r²SCAN gives tetragonal Mo5TaW2 (space group #139) a formation energy of -0.1 eV atom⁻¹.
r2SCAN with HSE06 band edges gives boron incorporated on the oxygen sublattice (B_O) in monoclinic zirconia (space group #14) (at (0.43, 0.17, 0.66) on a 4e lattice site) (remark: further charges may be stable) a (1-/3-) transition level below the conduction band of 0.64 eV.
HSE06 predicts that cubic CuMgTiZn (space group #216) (+3% (110) biaxial strain) has a min. optical phonon freq. at Γ (imag. as negative) of 100.5 cm⁻¹.
GGA-PBEsol predicts that CaSO3 (space group P21/c) (remark: doubtful) has a conduction-band effective mass of 1.32 m_0.
r²SCAN gives tetragonal CuGa2PS2 (space group #119) (ε_[001] = +3%, uniaxial) an average volume per atom of 19 A^3/atom.
r²SCAN gives monoclinic Al2BCu4InS8 (space group #5) a shortest center-to-vertex distance in the Cu coordination polyhedron of 2.268 Å and a maximum first-shell bond length around copper of 2.409 Å.
r²SCAN gives trigonal CdO6Sb2 (space group #162) an energy separation between the two highest valence bands of 0.05 eV.
derived from perturbation theory for the dielectric response (r2SCAN) gives tetragonal thallium indium diselenide a largest principal refractive index of 3.00 and an average In BEC of 2.85 e.
r²SCAN gives monoclinic Ga5La4Ni2 (space group #10) a principal EFG component V_zz at the Ni site of -5.56 ×10²¹ V/m², an EFG asymmetry (Ni) of 0.77, an absolute value of the nuclear quadrupole coupling constant of nickel of 21.8 MHz and a frequency of the uppermost Ni NQR line of 11.9 MHz.
r2SCAN+rVV10 with HSE06 band edges gives a BaPd(010) (Cmcm)/InGaP2(001) (P-4m2) [zincblende (100)] stack (remark: this method failed a lab check: a barrier's change between two metals on one substrate) a Schottky barrier height for electrons of 1.24 eV and a Schottky barrier height for holes of 0.54 eV.
GGA-PBEsol gives trigonal As2CaLaPd2 (space group #164) (ε_[11-20] = +2.4%, uniaxial) a min. optical phonon freq. at Γ (imag. as negative) of 58.49 cm⁻¹.
r²SCAN gives the NiSi/Si(110) interface, with Cl segregation an interfacial energy of 1.08 J m⁻².
r²SCAN gives hexagonal thallium (Tl) (space group #194) a r²SCAN adhesion energy per unit area on aluminum (111) of 0.69 J m⁻².
HSE06 gives monoclinic GeInKO4 (space group #11) a calculated electronic band gap of 3.7 eV.
r²SCAN gives rhombohedral Ca4O6Ru (space group #167) a u_rms of Ca along c at 298 K of 0.074 Å, an rms thermal displacement of Ca atoms normal to the c axis at 298 K of 0.081 Å, a u_rms of Ru along c at 298 K of 0.053 Å, an rms thermal displacement of Ru atoms normal to the c axis at 298 K of 0.059 Å, a u_rms of O along c at 298 K of 0.076 Å and an rms thermal displacement of O atoms normal to the c axis at 298 K of 0.089 Å.
r²SCAN predicts that tetragonal AgCu2Se4Sn (space group #121) has a shear modulus of elasticity of 17.1 GPa, a Young's modulus (Y) of 46.9 GPa, a Poisson ratio (ν) of 0.37, a calculated density of 5.82 g/cm3, a bulk modulus of 61.9 GPa and an elastic anisotropy index Aᵁ of 0.96.